At the r2SCAN level, the (110) surface plane of Ca4 Ir1 [I41/amd] (2 Ca termination above Ir) shows a surface energy of 0.74 J/m2.
According to r2SCAN, the (310) surface of Mn9Fe4Ga11 [Cmmm] has a surface energy of 1.36 J/m2.